* CaTaN2 [R-3m, No. 166]: r²SCAN phonon-limited resistivity at 300 K along the most conductive direction (r2SCAN) 52.00 μΩ cm, resistivity anisotropy ρ_max/ρ_min (r2SCAN) 1.85, r2SCAN electron-phonon resistivity at 77 K in the Ziman approximation 10.25 μΩ cm, phonon-limited temperature coefficient of resistivity α (r2SCAN, 300 K) 0.389 % per K, Drude mean free time of electrons at 300 K from the r2SCAN functional 2.8 fs, r2SCAN plasma frequency 5.35 eV
* Cu2InSeS2 [Cc]: r²SCAN phonon-limited resistivity at 300 K along the most conductive direction (r2SCAN) 28.71 μΩ cm